Zr₂VMnGe₂ in P-4m2 by r²SCAN → bulk modulus K 125 GPa
Lu₄S₅O₃ in Cm by r²SCAN → bulk modulus K 87 GPa
LaRu₂Ga₂C in P4/mmm by r²SCAN → bulk modulus K 159 GPa
TiCoPtAl in I-4m2 by MACE-MPA-0 (machine-learned potential) → bulk modulus K 203 GPa